1. amorphous Sb14In7Ge5Se74: r2SCAN+rVV10 (remark: a learned potential made the glass) mass density ρm 4.814 g/cm3, modulus of elasticity 18.548 GPa, average atomic coordination 2.607, bond length (mean) 2.547 Å, ΔE_form -0.157 eV/atom
2. VSbO5 (P4/nmm): PET-OMat-S+D3(BJ) (machine-learned potential) Voigt–Reuss–Hill shear modulus 31.27 GPa, Young's modulus (Voigt–Reuss–Hill average) 79.03 GPa, C11 176.6 GPa, C12 79.53 GPa, C13 41.70 GPa, C33 33.17 GPa
3. S2Sr (I4/mcm), electrons in the conduction band: HSE06 with spin–orbit coupling maximum power factor divided by relaxation time at room temperature 22 ×10¹⁰ W/(m K² s), maximum power factor divided by relaxation time at 600 K 70 ×10¹⁰ W/(m K² s), maximum power factor divided by relaxation time at 900 K 120 ×10¹⁰ W/(m K² s)
4. Mn2NiO6 (P-31m): r2SCAN+U+rVV10 shifted to the HSE06 gap RI (long-wavelength limit) 2.63, electronic dielectric constant 6.93, n(589 nm) 2.86, optical birefringence (λ → ∞) 0.583, optical anisotropy Δn (589 nm) 0.701, Abbe value 7.8
5. KPrSe2 (R-3m): HSE06 (remark: 4f levels left out) computed electronic band gap 2.64 eV
6. GeS4Sr2 (Ama2): r2SCAN+rVV10 electron effective mass 0.60 m_0
7. AlB2 (P6/mmm), dilute Ba on the Al site: r2SCAN ΔH_soln (at solute saturation) 9.18 eV, misfit volume ΔV 23.3 Å³ per solute atom
8. FeCuAlGe (F-43m): PBEsol bulk elastic modulus 144 GPa
9. LiS2Y (R3m): rSCAN orientationally averaged effective hole mass (harmonic average) 0.639 m_0
10. Al2Cr4Se9 (P-3c1): r2SCAN E_hull 66 meV per atom, cohesive energy per atom 3.77 eV/atom, mass per unit volume 5.33 g/cm3
11. PtAs2 (Pa-3), Ge on As's site, in the growth that favours it most: r2SCAN with HSE06 band edges defect formation energy at the valence band maximum (q = 0) 0.44 eV, defect formation energy at the valence band maximum (q = -1) 0.44 eV
12. Cs2Li2Te4Ti (C222): r2SCAN+rVV10 modulus of elasticity in shear 10.0 GPa, modulus of elasticity 24.9 GPa, transverse contraction ratio 0.24, mass per unit volume 4.31 g/cm3, bulk modulus 16.2 GPa, universal elastic anisotropy index 0.31
13. Ag2Au4CaMg (R-3m): r2SCAN (remark: elastically unstable) elastic constant C11 131 GPa, elastic constant C12 76.8 GPa, elastic constant C13 61.8 GPa, elastic constant C33 121 GPa, elastic constant C44 6.5 GPa, elastic constant C14 -16.9 GPa
14. FeO6Sb2 (P4_2/mnm): HSE06 largest principal hole effective mass 18 m_0, mdh* 8.3 m_0, valence-band effective DOS at room temperature 6e+20 cm^-3
15. amorphous HfO2-Al2O3-SiO2 (molar ratio 58.1:16.3:25.6): r2SCAN+rVV10 (remark: a learned potential made the glass) harmonic heat capacity at 500 K 0.458 kJ/(kg K), harmonic heat capacity at 600 K 0.479 kJ/(kg K)
16. C8H6CdCl2N4 (Cmcm), electrons in the conduction band: HSE06 with spin–orbit coupling thermopower S with 1e+18 carriers/cm³ at room temperature -689 μV K⁻¹, thermopower S with 1e+19 carriers/cm³ at room temperature -491 μV K⁻¹, thermopower S with 1e+20 carriers/cm³ at room temperature -293 μV K⁻¹, thermopower S with 1e+21 carriers/cm³ at room temperature -95 μV K⁻¹
17. Pr2HoSi2 (P4/mbm), (110) surface: r2SCAN surface formation energy 1.25 J/m2
18. Sc2Ni9Cu (P4/mmm): r2SCAN Sc 3d PDOS per atom integrated over occupied states 2.1, occupied Sc 3d band centre relative to EF -2.60 eV, Ni 3d PDOS per atom integrated over occupied states 8.9, occupied Ni 3d band centre relative to EF -1.92 eV, Cu 3d PDOS per atom integrated over occupied states 9.7, occupied Cu 3d band centre relative to EF -2.90 eV
19. AgCuZnSiTe4 (I-4), Sr on Ag's site, in the growth that favours it most: r2SCAN+rVV10 with HSE06 band edges defect formation energy at the valence band maximum (q = +1) 1.91 eV, defect formation energy at the valence band maximum (q = 0) 2.88 eV, defect formation energy at the valence band maximum (q = -1) 4.13 eV
20. Ir(001) on top of MgO(001): r2SCAN+rVV10 separation between the metal and substrate slabs 2.42 Å
21. Au7Co (Fm-3m): WC (remark: not the ground state) magnetization M 0.23 Bohr magnetons per atom
22. La4Pd2Au5 (P2/m): r2SCAN EFG tensor eigenvalue Vzz for Pd 14.3 ×10²¹ V/m², quadrupole asymmetry parameter for palladium 0.81, Pd quadrupolar coupling constant CQ (absolute value) 229 MHz, highest Pd NQR frequency 62.5 MHz
23. La3Ir3Si (C2/m): r2SCAN EFG tensor eigenvalue Vzz for Si 2.36 ×10²¹ V/m², quadrupole asymmetry parameter for silicon 0.43
24. O4SiZn2-III (Pnma), vacancy on the O sublattice, site 4c at 0.39 0.25 0.86: r2SCAN with HSE06 band edges (remark: further charges may be stable) (2+/0) defect level above the top of the valence band 2.18 eV, (2+/0) defect level below the bottom of the conduction band 2.53 eV
25. AgScSe2 (P3m1), temperature: 900, bands: hse06, carriers: electrons, doping: 19: perturbation theory (r2SCAN) electronic relative permittivity εel provided to AMSET 8.4
26. SrRuAlO6 (P312), (11-20) surface, 10.0 Å film: HSEsol magnetization M 0.11 Bohr magnetons per atom
27. AsVZr (I4/mmm): r2SCAN (remark: The state that began with all its spins parallel has lost its moments, and lies 34 meV per spin above this order in r2SCAN, which is far less than parallel spins do in the model. So its spins don't follow the model, and none of these values can be relied on) ⟨μ_spin(V)⟩ including induced moments 1.05 μ_B
28. Ag7Al3 (C2/m), +1.5% shear strain between [001] and [010]: EAM (force field) strain energy 0.512 meV per atom, shear stress 0.649 GPa
29. inverse spinel Fe2O4Ti (Imma): optB86b-vdW (remark: in the model cell's axes, which needn't be the real crystal's) C11 213 GPa, C12 126 GPa, C13 141 GPa, C33 223 GPa, C44 43.9 GPa, C66 27.1 GPa
30. Al3Pt (Pnma), (100)-oriented surface, 10.2 Å film: PBEsol average nearest-neighbour interatomic distance 2.498 Å, separation of the film's two opposite outermost atomic planes 8.630 Å, shortest interatomic distance d_min 2.470 Å
31. amorphous Hf2Si2O5N2, Se on Si's site, mean over sites: HSE06 (remark: this method missed its lab check in oxides; a learned potential made the glass) vertical charge transition level above the VBM, charge -1 to 0 0.59 eV, EC − Et, vertical transition -1 → 0 3.84 eV
32. ordered SrSe0.5S0.5 (P4/mmm): r2SCAN+rVV10 E_hull 14 meV per atom, cohesive energy per atom 4.84 eV/atom, mass per unit volume 4.12 g/cm3